compound  symmetry  functional  result
La2O4Zn  I4/mmm  r2SCAN  unit cell volume (Z = 2) 193.5 Å³
NbVCo3  P-1  r2SCAN  unit cell volume 125.6 Å³; number of formula units Z 2; volume per atom 12.56 Å³
π-SnSe  P213  r2SCAN  conventional cell volume 1834 Å³; number of atoms in the cell 64
WCu  Pmma  PBEsol  unit cell volume (Z = 2) 54.33 Å³; volume per atom 13.58 Å³